Calculated properties

[r2SCAN+rVV10] Ag3Sb4Te8(02-21) (#166): specific surface energy = 0.44 J m⁻²
[DFT (r2SCAN)] Ta3Ni2Si (#227), neutral Ta vacancy defect, at the Ta-rich extreme: ΔE_f without atomic relaxation = 2.74 eV, change in total magnetization = 0.0 μ_B
[r2SCAN+rVV10] Ni3P(110)/CoAl(100): ideal work of separation (W_sep) = 4.11 J m⁻², closest atomic contact across the interface = 2.13 Å, CPD = 0.59 eV
[PET-MAD, harmonic, on a structure that the potential relaxed and DFT didn't] Pt3CTe (#7): MLIP-predicted lowest ω_opt(Γ) (< 0 if imaginary) = -10 1/cm, maximum phonon frequency at Γ from a machine-learned interatomic potential (no NAC) = 1677 1/cm, lowest vibrational wavenumber among modes that double the unit cell (machine-learned force field, negative when imaginary) = -10 1/cm, maximum phonon frequency (machine-learning potential) = 1694 1/cm
[r2SCAN+U] Ba2BiCu4O8 (#65): formation energy per atom = -1.47 eV/atom
[DFT (r2SCAN)] Nb6WIn (Pm-3): volume-normalised absorption cross-section of a small spherical particle in water over 400–700 nm = 12 μm²/μm³, volume-normalised absorption cross-section of a small spherical particle in water over 700–1350 nm = 3.0 μm²/μm³
[DFT (r2SCAN)] CuSbOTe (#57): DOS at the Fermi level = 0.040 per eV per atom
[r2SCAN+U] double perovskite Ca2MnWO6: one-dimensional r.m.s. amplitude of vibration of calcium atoms at 298 K = 0.086 Å, one-dimensional r.m.s. amplitude of vibration of manganese atoms at 298 K = 0.075 Å, one-dimensional r.m.s. amplitude of vibration of tungsten atoms at 298 K = 0.059 Å, one-dimensional r.m.s. amplitude of vibration of oxygen atoms at 298 K = 0.086 Å
[DFT (r2SCAN)] Cs2AgMg2F7 (#139): m_n* parallel to the (001) plane = 0.66 m₀, electron effective mass along c = 1.3 m₀
[PET-MAD-S 1.6 (machine-learned potential)] ScBSe3 (#167): average volume per atom = 22.5 A^3/atom
[DFT (r2SCAN)] Ti6CuAl (#187): PDOS(E_F) of titanium 3d orbitals per eV per atom of Ti = 0.84, PDOS(E_F) of copper 3d orbitals per eV per atom of Cu = 0.18, PDOS(E_F) of aluminum 3p orbitals per eV per atom of Al = 0.16
[DFT (r2SCAN)] MgCo6P4 (#187): ε″ (interband, 3 eV) = 14, ε″ (interband, 5 eV) = 8.5
[r2SCAN+rVV10] Ag5I4Cl (#160): calculated smallest same-k valence-to-conduction gap with SOC = 1.20 eV
[r2SCAN and r2SCAN+rVV10] YInSe3 (#156): ion-clamped dielectric constant = 6.90, ionic contribution to the dielectric constant = 5.08, index of refraction (n) = 2.63, refractive index anisotropy (Δn) = 0.004, electronic zero-frequency reflectivity R(0) = 0.201, electronic polarisability = 22.7 Å³ per formula unit
[r2SCAN+rVV10] P-421c Pd4S(100) on F-43m BeTe(110): closest atomic contact across the interface = 2.21 Å, interfacial dipole = 0.38 eV
[r2SCAN + spin-orbit coupling] MgIn2SnAs4 (#121), hole transport (remark: The undoped crystal's own electrons and holes change the coefficient by 10 μV/K or more up to 10¹⁸ per cm³ at 600 K and up to 10¹⁹ at 900 K, and the second set's often at heavier doping and lower temperature too. Those values hang on the gap, and on giving electrons and holes the same relaxation time. r2SCAN usually makes a gap too narrow. HSE06 gives these bands a gap of 0.85 eV): thermopower at 300 K for a doping level of 1e+18 cm⁻³ = 472 uV/K, thermopower at 300 K for a doping level of 1e+19 cm⁻³ = 279 uV/K, thermopower at 300 K for a doping level of 1e+20 cm⁻³ = 119 uV/K, thermopower at 300 K for a doping level of 1e+21 cm⁻³ = 46 uV/K
[DFT (r2SCAN)] Zn5Se4S (#160): highest principal lattice thermal conductivity (LTC) at 300 K from an r2SCAN phonon BTE calculation = 15.57 W m⁻¹ K⁻¹
[DFT (r2SCAN)] Na4AuBr2Cl (P2/m): average electronic part of the relative permittivity = 3.284, zero-frequency electronic refractive index (directional average) = 1.812
[r2SCAN+rVV10 shifted to the HSE06 gap] Cs2CdGeS4 (#70): static refractive index n(0) = 2.00, ion-clamped dielectric constant = 4.00, real refractive index (589 nm) = 2.07, long-wavelength birefringence = 0.116, birefringence at 589 nm = 0.128, constringence = 21
[GFN1-xTB (tight binding)] W3S8O (#65): min. optical phonon freq. at Γ (imag. as negative) = -513.6 1/cm
[DFT (r2SCAN)] NaTl3Br4 (#65), +2% uniaxial strain parallel to [010]: lattice parameter a = 9.293 Å, lattice constant b = 13.31 Å, lattice parameter c = 4.564 Å, mass density = 5.623 g/cc, mean NN distance = 3.199 Å, shortest Na–X distance (X in the first shell) = 3.118 Å
[HSE06 + spin-orbit coupling] InSbSe3 (#36): intrinsic electrical conductivity in the a direction divided by the relaxation time at 300 K = 1.8e-05 ×10¹⁸ per Ω m s, intrinsic electrical conductivity in the a direction divided by the relaxation time at 600 K = 0.017 ×10¹⁸ per Ω m s, intrinsic electrical conductivity in the a direction divided by the relaxation time at 900 K = 0.25 ×10¹⁸ per Ω m s, intrinsic σ/τ along b at 300 K = 8.4e-06 ×10¹⁸ per Ω m s, intrinsic σ/τ along b at 600 K = 0.0061 ×10¹⁸ per Ω m s, intrinsic σ/τ along b at 900 K = 0.070 ×10¹⁸ per Ω m s
[DFT (r2SCAN)] HfV2InC (#123): average volume per atom = 14.9 A^3/atom
[vdW-DF2] Ca2IrNi (R3m): formation energy per atom = -0.48 eV/atom
[DFT (r2SCAN)] Ba2RhPd3Sn4 (P-4m2): L* value = 81, CIELAB a* = -2, yellowness (b*) = 16, C*_ab = 17
[DFT (r2SCAN)] Sr3CaPtO6 (#167): Fröhlich α (holes) = 3.58, hole polaron binding energy = 187 meV, hole polaron effective mass = 3.9 m₀, averaged LO-phonon energy E_LO = 50 meV
[hybrid DFT (HSE06)] CuPtO2 (#53), temperature: 300: HSE06 four-phonon scattering fraction for heat-carrying modes at 300 K = 11 %, phonon mean free path at which the normalized cumulative κ_L reaches 0.5 (BTE with HSE06, T = 300 K) = 237.8 nm
[r2SCAN with HSE06 band edges] Y2Si2O7 (P21/m), Si vacancy, site 2e at 0.15 0.25 0.57, in the growth that favours it most: formation energy in the +1 charge state with the Fermi level at the valence band maximum = 3.12 eV, formation energy in the 0 charge state with the Fermi level at the valence band maximum = 5.46 eV, formation energy in the -1 charge state with the Fermi level at the valence band maximum = 8.52 eV, formation energy in the -2 charge state with the Fermi level at the valence band maximum = 11.53 eV
[DFT (r2SCAN)] In6Ge2IrO8 (#225): local magnetic moment on Ir = 0.04 μ_B
[DFT (r2SCAN)] Ba3LaAg4 (P4/mmm): average volume per atom = 32.3 A^3/atom
[SOGGA] Al4NP2Sb (#115), (110) in-plane biaxial strain of +1.6%: average volume per atom = 19.1 A^3/atom
[hybrid DFT (HSE06)] Sb2Se3 (C2/m), (20-1) surface, ending in Se over Sb, from the bulk band edges: surface EA = 4.11 eV [lab value: Sb2Se3 (Pnma): surface electron affinity 4.15 eV]